Computed values

| compound | symmetry | functional | remark | result |
|---|---|---|---|---|
| amorphous Si80Al20 oxynitride with 71% N | - | r2SCAN+rVV10 | a learned potential made the glass | vibrational entropy S_vib at room temperature 1.30 k_B per atom; E_ZPE 107 meV/atom |
| Sc2Zn15Al2 | R-3m | r2SCAN | - | hull distance 8 meV/atom; cohesive energy E_c 2.17 eV per atom; total DOS at the Fermi energy 0.19 per eV per atom; bare Sommerfeld coefficient 8.7 mJ/(mol K²); density 6.52 g/cm³ |
| LaY7Sc2 | Immm | r2SCAN | - | hull distance 65 meV/atom; cohesive energy E_c 4.02 eV per atom; total DOS at the Fermi energy 1.25 per eV per atom; bare Sommerfeld coefficient 29.4 mJ/(mol K²); density 4.38 g/cm³ |
| Zr6NiRu5 | Immm | r2SCAN | - | hull distance 40 meV/atom; cohesive energy E_c 6.49 eV per atom; total DOS at the Fermi energy 0.34 per eV per atom; bare Sommerfeld coefficient 9.6 mJ/(mol K²); density 8.93 g/cm³ |
| Ca4AlGe3 | Pmm2 | r2SCAN | - | hull distance 15 meV/atom; cohesive energy E_c 3.62 eV per atom; total DOS at the Fermi energy 0.23 per eV per atom; bare Sommerfeld coefficient 4.40 mJ/(mol K²); density 3.30 g/cm³ |
| CrV2S4 | C2/m | r2SCAN | - | hull distance 16 meV/atom; cohesive energy E_c 4.73 eV per atom; total DOS at the Fermi energy 0.03 per eV per atom; bare Sommerfeld coefficient 0.42 mJ/(mol K²); density 4.08 g/cm³ |
| Ca3TaNb3N8 | R-3m | r2SCAN | - | hull distance 37 meV/atom; cohesive energy E_c 6.12 eV per atom; total DOS at the Fermi energy 0.25 per eV per atom; bare Sommerfeld coefficient 9.0 mJ/(mol K²); density 6.03 g/cm³; E_form (SOC) -1.328 eV per atom |
| Al4PAs2Sb | I-4 | PBEsol | - | lowest optical phonon frequency at Γ (imaginary shown as negative) 87.47 cm-1; directionally averaged linear coefficient of thermal expansion (CTE) at room temperature 3.349 ×10⁻⁶ K⁻¹; overall Grueneisen parameter (T = 300 K) 0.456; heat capacity at room temperature under constant pressure 176.00 J/(mol K); S at 298.15 K 220.00 J/(mol K) |
| strontium indium oxide (SrIn2O4) | Fd-3m | r2SCAN | - | vib. entropy (50 K) 12.6 J/(mol K); vib. entropy (100 K) 44.1 J/(mol K); vib. entropy (200 K) 107.8 J/(mol K); vib. entropy (298 K) 161.0 J/(mol K); vib. entropy (600 K) 270.2 J/(mol K); vib. entropy (1000 K) 357.0 J/(mol K) |
| CaAu2Al4 | Pnma | r2SCAN | - | hull distance 22 meV/atom; cohesive energy E_c 3.88 eV per atom; total DOS at the Fermi energy 0.27 per eV per atom; bare Sommerfeld coefficient 4.55 mJ/(mol K²); density 6.96 g/cm³; E_form (SOC) -0.581 eV per atom |
| RhSbO4 | P2_1/c | r2SCAN | - | constant-volume heat capacity at 50 K 10.2 J/(mol K); constant-volume heat capacity at 100 K 39.0 J/(mol K); constant-volume heat capacity at 200 K 81.6 J/(mol K); constant-volume heat capacity at 298 K 106.8 J/(mol K); constant-volume heat capacity at 600 K 135.6 J/(mol K); constant-volume heat capacity at 1000 K 144.6 J/(mol K) |
| SrNi2Si2N | I4/mmm | PBEsol+DMFT | - | Sommerfeld parameter γ 5.922 mJ/(mol K²) |